compound  symmetry  system  method  Os Mössbauer isomer shift with respect to the ¹⁸⁹Ir source [mm/s]
CeOsP2  R-3m  189Os Mössbauer spectroscopy  r²SCAN  0.36
OsGa3  P42/mnm  189Os Mössbauer spectroscopy  r²SCAN  0.45